{"compound": "orthorhombic perovskite NaOsO3", "method": "SCAN", "unit-cell volume (Z = 4) [Å³]": 213.2}
{"compound": "Zr2CdC", "space_group": "R-3m, no. 166", "method": "PBEsol", "cell volume V (hexagonal axes, 12 atoms) [Å³]": 212.0}
{"compound": "Ho2NiMnO6", "space_group": "P21/c, no. 14", "method": "r2SCAN+U", "conventional cell volume [Å³]": 214.2, "number of formula units Z": 2}
{"compound": "TaRhCo2", "space_group": "P4/mmm, no. 123", "method": "SevenNet-l3i5 (machine-learned potential)", "cell volume V (Z = 1) [Å³]": 52.36, "volume per atom [Å³]": 13.09}